First-principles data

| formula | space group | system | functional | static permittivity, as AMSET was given it | polar phonon's effective energy [meV] |
|---|---|---|---|---|---|
| tetragonal Ga$_{2}$SiTe | I$\bar{4}$2d | temperature: 600, bands: hse06, carriers: holes, doping: 19 | phonons at Γ and the response to a field (r2SCAN+rVV10) | 14.5 | 24 |
| rhombohedral PbSb$_{2}$Te$_{4}$ | R$\bar{3}$m | - | phonons at Γ and the response to a field (r2SCAN+rVV10) | 156.2 | 17 |
| cubic La$_{3}$Cu$_{3}$Bi$_{4}$ | I$\bar{4}$3d | temperature: 900, bands: hse06, carriers: holes, doping: 19 | phonons at Γ and the response to a field (r2SCAN) | 31.3 | 14 |
| AgAuAs2Te2 | P-1 | - | phonons at Γ and the response to a field (r2SCAN+rVV10) | 33.4 | 13 |
| InAlSb2 | I-42d | temperature: 600, bands: hse06, carriers: holes, doping: 19 | phonons at Γ and the response to a field (r2SCAN+rVV10) | 13.8 | 24 |
| orthorhombic CdZnAs$_{2}$P$_{2}$ | C222$_{1}$ | temperature: 600, bands: hse06, carriers: electrons, doping: 19 | phonons at Γ and the response to a field (r2SCAN) | 16.1 | 18 |
| monoclinic InAl$_{2}$Sb$_{3}$ | Cc | - | phonons at Γ and the response to a field (r2SCAN+rVV10) | 12.9 | 28 |
| rhombohedral CdAlSbTe | R3m | - | phonons at Γ and the response to a field (r2SCAN) | 11.4 | 23 |